Zr₂SiN (R-3m, No. 166); DFT-LDA; Debye temperature derived from elastic moduli: 400.0 K
Ti₂NSb (R3m, No. 160); DFT (PBEsol); Debye temperature derived from elastic moduli: 446.9 K